First-principles data

formula	space group	theory	result
B2CLuNi2	#139	DFT-LDA	unit cell volume (12 atoms) 119.5 Å³
RbGaH4	F-43m	r2SCAN+D3(BJ)-ATM	conventional cell volume 417.7 Å³; number of atoms in the cell 24
CsCl-type CoTi	-	PET-OMat-S (machine-learned potential)	cell volume V (Z = 1) 26.53 Å³
B2CaF8	#164	rev-vdW-DF2	volume of the conventional unit cell 136.3 Å³; number of formula units Z 1